{"compound": "Fe3Ir", "space_group": "Pmmn", "method": "r²SCAN", "g(EF) [per eV per atom]": 0.69}
{"compound": "SrTl3", "space_group": "Pm-3m", "method": "r²SCAN", "g(EF) [per eV per atom]": 0.55}
{"compound": "Fe5Pd6Pt", "space_group": "Immm", "method": "r²SCAN", "g(EF) [per eV per atom]": 0.59}
{"compound": "Ti4NiSi4", "space_group": "Pnma", "method": "r²SCAN", "g(EF) [per eV per atom]": 0.56}
{"compound": "Ba3Rh4Zn2", "space_group": "C2/m", "method": "r²SCAN", "g(EF) [per eV per atom]": 0.34}
{"compound": "Hf4AgIn5", "space_group": "P4/mmm", "method": "r²SCAN", "g(EF) [per eV per atom]": 0.50}
{"compound": "La2ScIn3", "space_group": "P4/mmm", "method": "r²SCAN", "g(EF) [per eV per atom]": 0.60}
{"compound": "ScZr9Al2", "space_group": "P4/mmm", "method": "r²SCAN", "g(EF) [per eV per atom]": 1.04}
{"compound": "MgTi4S8", "space_group": "R-3m", "method": "r²SCAN", "g(EF) [per eV per atom]": 0.40}
{"compound": "CaSc3Zr2N6", "space_group": "C2/m", "method": "r²SCAN", "g(EF) [per eV per atom]": 0.14}
{"compound": "Rb5PdAs2", "space_group": "P6_3/mmc", "method": "r2SCAN+rVV10", "g(EF) [per eV per atom]": 0.28}
{"compound": "Zr2AuZn", "space_group": "P4/mmm", "method": "r²SCAN", "g(EF) [per eV per atom]": 0.88}
{"compound": "Sm5Rh4", "space_group": "Pnma", "method": "r²SCAN", "g(EF) [per eV per atom]": 0.42}
{"compound": "Sr2AgAu4Sb3", "space_group": "P-4m2", "method": "r2SCAN+rVV10", "g(EF) [per eV per atom]": 0.32}
{"compound": "Ti8C5", "space_group": "R-3m", "method": "r²SCAN", "g(EF) [per eV per atom]": 0.34}
{"compound": "ZrTe", "space_group": "P-6m2", "method": "r²SCAN", "g(EF) [per eV per atom]": 0.12}
{"compound": "BaLa2Co3O9", "space_group": "Cm", "method": "r2SCAN+U", "g(EF) [per eV per atom]": 0.070}
{"compound": "La3Bi2Se", "space_group": "Immm", "method": "r2SCAN+rVV10", "g(EF) [per eV per atom]": 0.36}
{"compound": "CaAg4In2", "space_group": "R-3m", "method": "r²SCAN", "g(EF) [per eV per atom]": 0.35}
{"compound": "Mg2Zr3Rh3", "space_group": "P6_3/mcm", "method": "r²SCAN", "g(EF) [per eV per atom]": 0.75}
{"compound": "MgRuRhSi", "space_group": "F-43m", "method": "r²SCAN", "g(EF) [per eV per atom]": 0.26}
{"compound": "ScZr2Ru", "space_group": "Immm", "method": "r²SCAN", "g(EF) [per eV per atom]": 0.62}
{"compound": "Zr3Ag", "space_group": "Pm-3n", "method": "r²SCAN", "g(EF) [per eV per atom]": 1.26}
{"compound": "Y2RhB6", "space_group": "Pbam", "method": "r²SCAN", "g(EF) [per eV per atom]": 0.36}